With r2SCAN with HSE06 band edges, we obtain for a vacant Zn site in ZnInPS in #160 (in the growth regime where the defect forms most readily) (remark: further charges may be stable) a defect formation energy of the +2 charge state for EF at the valence band edge of 2.71 eV, a defect formation energy of the -1 charge state for EF at the valence band edge of 2.15 eV and a defect formation energy of the -2 charge state for EF at the valence band edge of 2.88 eV.
With r2SCAN with HSE06 band edges, we obtain for substitutional Al on the Mg site in magnesium zinc sulfide (Mg2ZnS3) in #9 (4a site at x = 0, y = 0.08, z = 0, growth conditions giving the lowest defect formation energy) a defect formation energy of the +1 charge state for EF at the valence band edge of -2.55 eV and a defect formation energy of the -1 charge state for EF at the valence band edge of 5.20 eV.
With r2SCAN+rVV10 with HSE06 band edges, we obtain for substitutional Al on the Mg site in ordered Mg0.5Zn0.5SnAs2 in #82 (in the growth regime where the defect forms most readily) a defect formation energy of the +1 charge state for EF at the valence band edge of -0.51 eV and a defect formation energy of the 0 charge state for EF at the valence band edge of 0.46 eV.
Calculations on interstitial Al in ordered In0.125Al0.875N in #8 (chemical potential limit: equilibrium with host decomposition phases) with r2SCAN with HSE06 band edges yield a defect formation energy of the +3 charge state for EF at the valence band edge of -0.38 eV.
With r2SCAN with HSE06 band edges, we obtain for substitutional Cl on the O site in orthorhombic BiTaO4 (Wyckoff site 8e at 0.14, 0.7, 0.01, growth conditions giving the lowest defect formation energy) (remark: further charges may be stable) a defect formation energy of the +1 charge state for EF at the valence band edge of -1.20 eV.
With r2SCAN with HSE06 band edges, we obtain for substitutional Al on the Si site in barium silicide (Ba2Si) in #62 (in the growth regime where the defect forms most readily) a defect formation energy of the +1 charge state for EF at the valence band edge of 0.62 eV, a defect formation energy of the 0 charge state for EF at the valence band edge of 0.49 eV and a defect formation energy of the -1 charge state for EF at the valence band edge of 0.82 eV.
Calculations on O on As's site in CdAs2 in I4122 (in the growth that favours it most) with r2SCAN+rVV10 with HSE06 band edges (remark: further charges may be stable) yield a defect formation energy of the +1 charge state for EF at the valence band edge of 1.06 eV, a defect formation energy of the 0 charge state for EF at the valence band edge of 1.98 eV and a defect formation energy of the -1 charge state for EF at the valence band edge of 2.96 eV.
Calculations on substitutional Tm on the Te site in Zn2MoO4(TeO3) in #4 (in the growth regime where the defect forms most readily) with r2SCAN with HSE06 band edges yield a defect formation energy of the 0 charge state for EF at the valence band edge of 3.19 eV and a defect formation energy of the -1 charge state for EF at the valence band edge of 5.37 eV.
Calculations on interstitial Sc in Sc2O2S in #194 (in the growth regime where the defect forms most readily) with r2SCAN with HSE06 band edges (remark: further charges may be stable) yield a defect formation energy of the +1 charge state for EF at the valence band edge of 2.60 eV, a defect formation energy of the 0 charge state for EF at the valence band edge of 5.25 eV and a defect formation energy of the -1 charge state for EF at the valence band edge of 8.20 eV.
With r2SCAN+rVV10 with HSE06 band edges, we obtain for a vacant F site in C32H28F6N8O4Zn in #2 (2i, frac. coords. 0.5 1.0 0.66, atomic μ fixed by the host's decomposition phases) a defect formation energy of the +1 charge state for EF at the valence band edge of -0.24 eV, a defect formation energy of the 0 charge state for EF at the valence band edge of 0.69 eV and a defect formation energy of the -1 charge state for EF at the valence band edge of 4.45 eV.
With r2SCAN with HSE06 band edges, we obtain for Li on Zn's site in MgZnO2 in R-3m (in the growth that favours it most) (remark: further charges may be stable) a defect formation energy of the +1 charge state for EF at the valence band edge of 1.74 eV, a defect formation energy of the 0 charge state for EF at the valence band edge of 0.98 eV and a defect formation energy of the -1 charge state for EF at the valence band edge of 1.76 eV.
With r2SCAN+rVV10 with HSE06 band edges, we obtain for Li on Zn's site in ZnIn2Se2S2 in P1 (in the growth that favours it most) (remark: further charges may be stable) a defect formation energy of the +1 charge state for EF at the valence band edge of 1.88 eV, a defect formation energy of the 0 charge state for EF at the valence band edge of 1.28 eV and a defect formation energy of the -1 charge state for EF at the valence band edge of 1.70 eV.
Calculations on As vacancy in Ga7AlAs8 in F-43m (site 16e at 0.88 0.88 0.88, in the growth that favours it most) with r2SCAN with HSE06 band edges (remark: further charges may be stable) yield a defect formation energy of the +3 charge state for EF at the valence band edge of 2.02 eV, a defect formation energy of the +2 charge state for EF at the valence band edge of 2.11 eV, a defect formation energy of the +1 charge state for EF at the valence band edge of 2.09 eV, a defect formation energy of the 0 charge state for EF at the valence band edge of 2.90 eV, a defect formation energy of the -1 charge state for EF at the valence band edge of 3.61 eV and a defect formation energy of the -2 charge state for EF at the valence band edge of 4.89 eV.
With r2SCAN with HSE06 band edges, we obtain for an interstitial H atom in magnesium cadmium sulfide (Mg5CdS6) in #12 (in the growth regime where the defect forms most readily) (remark: further charges may be stable) a defect formation energy of the +1 charge state for EF at the valence band edge of 0.35 eV and a defect formation energy of the -1 charge state for EF at the valence band edge of 5.52 eV.
Calculations on substitutional Mg on the In site in ordered InAs0.5P0.5 in #115 (in the growth regime where the defect forms most readily) with r2SCAN+rVV10 with HSE06 band edges yield a defect formation energy of the 0 charge state for EF at the valence band edge of 1.01 eV and a defect formation energy of the -1 charge state for EF at the valence band edge of 1.04 eV.
Calculations on substitutional Ho on the Y site in yttrium silver selenide (YAgSe2) in #19 (in the growth regime where the defect forms most readily) with r2SCAN with HSE06 band edges yield a defect formation energy of the 0 charge state for EF at the valence band edge of 0.10 eV.
Calculations on Ti on Ge's site in TiGeO4 in Cmmm (in the growth that favours it most) with r2SCAN with HSE06 band edges yield a defect formation energy of the +1 charge state for EF at the valence band edge of 0.21 eV and a defect formation energy of the 0 charge state for EF at the valence band edge of 0.29 eV.
With r2SCAN with HSE06 band edges, we obtain for As vacancy in Ga2Al2As2O9 in Pbam (in the growth that favours it most) (remark: further charges may be stable) a defect formation energy of the -2 charge state for EF at the valence band edge of 8.20 eV and a defect formation energy of the -3 charge state for EF at the valence band edge of 10.60 eV.
Calculations on a vacant Al site in thulium aluminum carbide (TmAl3C3) in #194 (Wyckoff position 4f (1/3, 2/3, 0.63), most favorable growth conditions for the defect) with r2SCAN with HSE06 band edges yield a defect formation energy of the -3 charge state for EF at the valence band edge of 5.20 eV.
With r2SCAN with HSE06 band edges, we obtain for substitutional N on the O site in collinsite (Ca2Mg(PO4)2·2H2O) (Wyckoff 2i, x = 0.07, y = 0.95, z = 0.28, growth conditions giving the defect its lowest formation energy) a defect formation energy of the +1 charge state for EF at the valence band edge of 2.18 eV, a defect formation energy of the 0 charge state for EF at the valence band edge of 3.82 eV and a defect formation energy of the -1 charge state for EF at the valence band edge of 6.88 eV.
With r2SCAN+rVV10 with HSE06 band edges, we obtain for a vacant Th site in thallium copper thorium selenide (TlCuThSe3) in #63 (in the growth regime where the defect forms most readily) (remark: further charges may be stable) a defect formation energy of the +2 charge state for EF at the valence band edge of 2.47 eV, a defect formation energy of the +1 charge state for EF at the valence band edge of 2.62 eV, a defect formation energy of the 0 charge state for EF at the valence band edge of 2.63 eV, a defect formation energy of the -3 charge state for EF at the valence band edge of 4.40 eV and a defect formation energy of the -4 charge state for EF at the valence band edge of 5.38 eV.
With r2SCAN with HSE06 band edges, we obtain for antisite Li on the Ta sublattice in lithiowodginite (LiTa3O8) (at (0.24, 0.09, 0.75), Wyckoff 8f, defect E_form minimized over allowed chemical potentials) a defect formation energy of the +4 charge state for EF at the valence band edge of 1.38 eV, a defect formation energy of the +3 charge state for EF at the valence band edge of 1.61 eV, a defect formation energy of the +2 charge state for EF at the valence band edge of 3.18 eV, a defect formation energy of the +1 charge state for EF at the valence band edge of 4.24 eV, a defect formation energy of the -1 charge state for EF at the valence band edge of 7.29 eV and a defect formation energy of the -2 charge state for EF at the valence band edge of 9.28 eV.
With r2SCAN with HSE06 band edges, we obtain for a lattice vacancy in hexagonal-diamond Ge (in the growth regime where the defect forms most readily) (remark: In silicon so small a cell misses the pairing of the vacancy's bonds, so +1 comes out stable, which it isn't, and in r2SCAN the levels were 0.4 eV off) a defect formation energy of the 0 charge state for EF at the valence band edge of 2.82 eV, a defect formation energy of the -1 charge state for EF at the valence band edge of 2.83 eV, a defect formation energy of the -2 charge state for EF at the valence band edge of 2.91 eV, a defect formation energy of the -3 charge state for EF at the valence band edge of 3.48 eV and a defect formation energy of the -4 charge state for EF at the valence band edge of 4.29 eV.
With r2SCAN with HSE06 band edges, we obtain for N on S's site in Cu2GaBS4 in I-4 (in the growth that favours it most) (remark: further charges may be stable) a defect formation energy of the 0 charge state for EF at the valence band edge of 3.47 eV and a defect formation energy of the -1 charge state for EF at the valence band edge of 3.97 eV.
With r2SCAN+rVV10 with HSE06 band edges, we obtain for antisite Be on the Zn sublattice in zinc beryllium telluride (Zn3BeTe4) in #215 (in the growth regime where the defect forms most readily) a defect formation energy of the 0 charge state for EF at the valence band edge of 0.04 eV.
Calculations on substitutional O on the Br site in cesium niobium bromide (CsNb4Br11) in #51 (Wyckoff site 4j, x = 0.09, y = 0.5, z = 0.22, optimal growth conditions for forming the defect) with r2SCAN+rVV10 with HSE06 band edges yield a defect formation energy of the +1 charge state for EF at the valence band edge of 0.96 eV, a defect formation energy of the 0 charge state for EF at the valence band edge of 1.06 eV and a defect formation energy of the -1 charge state for EF at the valence band edge of 1.97 eV.
With r2SCAN+rVV10 with HSE06 band edges, we obtain for a vacant S site in ordered MgTe0.75S0.25 in #31 (in the growth regime where the defect forms most readily) (remark: further charges may be stable) a defect formation energy of the +2 charge state for EF at the valence band edge of -1.35 eV, a defect formation energy of the +1 charge state for EF at the valence band edge of 0.04 eV, a defect formation energy of the 0 charge state for EF at the valence band edge of 1.21 eV, a defect formation energy of the -1 charge state for EF at the valence band edge of 4.27 eV and a defect formation energy of the -2 charge state for EF at the valence band edge of 8.10 eV.
With r2SCAN with HSE06 band edges, we obtain for interstitial Ga in Lu3Ga5O12 in Ia-3d (in the growth that favours it most) a defect formation energy of the +3 charge state for EF at the valence band edge of -5.58 eV, a defect formation energy of the +1 charge state for EF at the valence band edge of 2.25 eV and a defect formation energy of the 0 charge state for EF at the valence band edge of 7.43 eV.
With r2SCAN with HSE06 band edges, we obtain for a vacant Rb site in RbZn2(BO3)Cl2 in #155 (in the growth regime where the defect forms most readily) a defect formation energy of the +1 charge state for EF at the valence band edge of 1.73 eV, a defect formation energy of the 0 charge state for EF at the valence band edge of 1.93 eV and a defect formation energy of the -1 charge state for EF at the valence band edge of 3.21 eV.
With r2SCAN+rVV10 with HSE06 band edges, we obtain for substitutional Mn on the Th site in ThNBr in #129 (in the growth regime where the defect forms most readily) (remark: further charges may be stable) a defect formation energy of the +3 charge state for EF at the valence band edge of 1.82 eV, a defect formation energy of the +2 charge state for EF at the valence band edge of 1.61 eV, a defect formation energy of the 0 charge state for EF at the valence band edge of 2.51 eV, a defect formation energy of the -1 charge state for EF at the valence band edge of 3.00 eV and a defect formation energy of the -2 charge state for EF at the valence band edge of 5.84 eV.
With r2SCAN with HSE06 band edges, we obtain for C on P's site in SrGe2P2 in P42mc (in the growth that favours it most) a defect formation energy of the +1 charge state for EF at the valence band edge of 3.75 eV, a defect formation energy of the 0 charge state for EF at the valence band edge of 3.39 eV and a defect formation energy of the -1 charge state for EF at the valence band edge of 3.40 eV.
Calculations on N on O's site in CaGe2O5 in P-1 (site 2i at 0.38 0.23 0.07, in the growth that favours it most) with r2SCAN with HSE06 band edges yield a defect formation energy of the +3 charge state for EF at the valence band edge of -0.01 eV, a defect formation energy of the +2 charge state for EF at the valence band edge of 0.59 eV, a defect formation energy of the 0 charge state for EF at the valence band edge of 3.13 eV and a defect formation energy of the -1 charge state for EF at the valence band edge of 5.14 eV.